Mn$_4$Al$_3$In (space group I4/mmm) | r²SCAN | cell volume (16 atoms) 234.3 Å³ | volume per atom 14.64 Å³
Cs$_3$KMg$_2$Cl$_8$ (space group P-3m1) | r²SCAN+rVV10 | cell volume V 468.2 Å³ | number of atoms in the cell 14
Ca$_2$TeCl$_2$ (space group P-3m1) | LDA | volume of the unit cell 130.3 Å³ | number of formula units Z 1 | volume per atom 26.05 Å³
Zn$_2$HfO$_4$ (space group Fd-3m) | GGA-PBE | unit cell volume (56 atoms) 674.1 Å³
BeCd$_3$HgTe$_5$ (space group P1) | GGA-PBEsol | cell volume 312.7 Å³ | number of formula units Z 1 | volume per atom 31.27 Å³
antifluorite Li$_2$Te | r²SCAN+rVV10 | cell volume V 272.2 Å³ | number of formula units Z 4
Ta2FeNi9 (space group P4/mmm) | r²SCAN | volume of the unit cell 139.9 Å³ | number of formula units Z 1 | volume per atom 11.66 Å³
Sc$_5$GaN$_6$ (space group C2/m) | HSE06 | cell volume V (24 atoms) 266.0 Å³ | volume per atom 11.08 Å³